Calculated properties

[DFT (r2SCAN)] Ru3Rh (Pm-3m) (remark: doubtful): D_calc = 12.38 g/cc
[DFT (r2SCAN)] orthorhombic CsLuBiF₇ (Imma): D_calc = 6.17 g/cc, energy above the convex hull of competing phases = 39 meV per atom, atomization energy per atom = 4.74 eV/atom
[DFT (r2SCAN)] cubic Ti₂RuBe (Fm3̄m): D_calc = 6.17 g/cc, atomization energy per atom = 5.26 eV/atom, DOS(EF) = 0.56 per eV per atom
[DFT (r2SCAN)] tetragonal ScCoAl₄Si (P4/mmm): D_calc = 3.68 g/cc, atomization energy per atom = 4.41 eV/atom, DOS(EF) = 0.263 per eV per atom
[DFT (PBE)] hexagonal YIrP (P6₃/mmc): D_calc = 9.06 g/cc, energy above the convex hull of competing phases = 30 meV per atom, atomization energy per atom = 6.18 eV/atom, DOS(EF) = 0.65 per eV per atom
[DFT (r2SCAN)] tetragonal Be₂HfF₈ (I4̄): D_calc = 5.13 g/cc, energy above the convex hull of competing phases = 78 meV per atom, atomization energy per atom = 5.59 eV/atom
[DFT (PBE)] HfRuGe (P-62m): D_calc = 11.82 g/cc, energy above the convex hull of competing phases = 17 meV per atom, atomization energy per atom = 6.36 eV/atom, DOS(EF) = 0.40 per eV per atom
[r²SCAN+rVV10] cubic Mg₂RuH₆ (Fm3̄m): D_calc = 3.62 g/cc, energy above the convex hull of competing phases = -103 meV per atom, atomization energy per atom = 3.11 eV/atom
[DFT (PBE)] tetragonal KAuSe₂ (P4/mbm): D_calc = 5.58 g/cc, energy above the convex hull of competing phases = -28 meV per atom, atomization energy per atom = 2.89 eV/atom
[DFT (r2SCAN)] cubic Li₄Mg₃HgAs₄ (P4̄3m): D_calc = 4.19 g/cc, energy above the convex hull of competing phases = 7 meV per atom, atomization energy per atom = 2.71 eV/atom
[DFT (r2SCAN)] CaBeO2 (I-42d): D_calc = 3.33 g/cc, energy above the convex hull of competing phases = 186 meV per atom, atomization energy per atom = 5.80 eV/atom
[r²SCAN+rVV10] orthorhombic Rb₂Mg₃GeP₄ (C222): D_calc = 2.91 g/cc, atomization energy per atom = 3.19 eV/atom
[r²SCAN+rVV10] Cr(BF4)F (P2/c): D_calc = 3.22 g/cc, atomization energy per atom = 4.99 eV/atom
[DFT (r2SCAN)] triclinic KCu₃Te₂ (P1̄): D_calc = 5.74 g/cc, atomization energy per atom = 3.20 eV/atom
[r²SCAN+D4] monoclinic NbTe₂ (C2/m): D_calc = 7.15 g/cc, energy above the convex hull of competing phases = -51 meV per atom, DOS(EF) = 0.37 per eV per atom; vs measured: density 7.62 g/cm³
[DFT (r2SCAN)] KPrS2 (R-3m): D_calc = 3.57 g/cc, energy above the convex hull of competing phases = -166 meV per atom
[DFT (r2SCAN)] trigonal CsRb₂KW₂O₈ (P3̄m1): D_calc = 4.75 g/cc, atomization energy per atom = 5.35 eV/atom
[DFT (r2SCAN)] monoclinic Rh₂BiSb (P2₁/m), NSP calculation: D_calc = 11.10 g/cc, atomization energy per atom = 4.29 eV/atom, DOS(EF) = 0.43 per eV per atom
[DFT (r2SCAN)] L12 ZrIr₃: D_calc = 17.92 g/cc, energy above the convex hull of competing phases = -129 meV per atom, atomization energy per atom = 7.57 eV/atom, DOS(EF) = 0.63 per eV per atom
[DFT (r2SCAN)] orthorhombic TiSnO₄ (Cmm2): D_calc = 5.65 g/cc, atomization energy per atom = 5.79 eV/atom
[DFT (PBEsol)] rhombohedral AgTaO₃ (R3̄): D_calc = 8.39 g/cc; vs measured: AgTaO3 (perovskite type): density 9.244 g/cm³ (X-ray cell volume)
[r²SCAN+U] Ga2Cr3O8 (C2/m): D_calc = 4.96 g/cc, energy above the convex hull of competing phases = -6 meV per atom
[r²SCAN+U] RbCr2F6 (P21/c): D_calc = 3.85 g/cc, energy above the convex hull of competing phases = -9 meV per atom
[DFT (r2SCAN)] cubic double perovskite Ba₂FeReO₆: D_calc = 7.79 g/cc, energy above the convex hull of competing phases = -20 meV per atom, atomization energy per atom = 5.75 eV/atom, DOS(EF) = 0.29 per eV per atom
[DFT (r2SCAN)] PrMg2Rh2Zn2 (P42/mnm): D_calc = 6.99 g/cc, energy above the convex hull of competing phases = 50 meV per atom, DOS(EF) = 0.44 per eV per atom
[DFT (PBE)] hexagonal TiO₂ (P6₃/mmc): D_calc = 1.45 g/cc, atomization energy per atom = 6.84 eV/atom; vs measured: TiO2 (phase not stated): cohesive energy 6.45 eV per atom (heats of formation); TiO2 (rutile, P42/mnm): density 4.25 g/cm³ (synthetic)
[r²SCAN+U] Hg2CrO4 (Fd-3m): D_calc = 8.31 g/cc, DOS(EF) = 0.228 per eV per atom
[r²SCAN+rVV10] tetragonal Rb₂UBr₆ (I4/mmm): D_calc = 4.63 g/cc, atomization energy per atom = 3.65 eV/atom
[r²SCAN+U] monoclinic NiMoO(PO₄) (C2/c): D_calc = 4.75 g/cc, energy above the convex hull of competing phases = 10 meV per atom
[rev-vdW-DF2] cubic ScKrF₃ (Pm3̄m): D_calc = 4.17 g/cc
[DFT (r2SCAN)] Sb4O5 (P3m1): D_calc = 4.95 g/cc, energy above the convex hull of competing phases = 37 meV per atom, atomization energy per atom = 3.97 eV/atom
[DFT (r2SCAN)] trigonal La₅Cr₃Tc₃O₁₈ (P3): D_calc = 6.61 g/cc, energy above the convex hull of competing phases = 31 meV per atom, atomization energy per atom = 6.26 eV/atom